Calculated properties

2H-SnS2 (P-3m1) by PBEsol+D3 -> cell volume (Z = 1) 65.14 Å³, volume per atom 21.71 Å³
La2PtO2 (No. 164) by DFT (r2SCAN) -> cell volume 100.9 Å³, number of atoms in the cell 5
LuYV2O8 (No. 119) by DFT (r2SCAN) -> cell volume 312.7 Å³, number of formula units Z 2, volume per atom 13.03 Å³
ZnSi (No. 62) by DFT (r2SCAN) -> cell volume 133.6 Å³, number of formula units Z 4
PtNi3 (No. 166) by SOGGA -> cell volume (hexagonal axes, Z = 3) 141.3 Å³
MnFe8Pt (No. 65) by PET-OMat-S (machine-learned potential) -> cell volume 246.3 Å³, number of atoms in the cell 20
Pt5Au4 (No. 139) by BEEF-vdW -> cell volume 306.6 Å³, number of formula units Z 2
beta-aluminum titanate by rigid-ion Morse (force field) (remark: doubtful: it relaxed to a cell whose proportions differ from the given one's by over 8%) -> cell volume 327.2 Å³, number of formula units Z 4